formula & symmetry & functional & unit-cell volume [Å³] & number of formula units Z \\
\hline
BaLaGe$_2$ & Cmcm & r²SCAN & 489.3 & 4 \\